Computed values

According to PBE, a 2D sheet of HfZr2SeS5 (remark: doubtful: it includes the strain energy of another functional's geometry) has an enthalpy of mixing from the two-dimensional end members Hf3SeS5 and Zr3SeS5 of the same structure type of 0.411 meV per atom.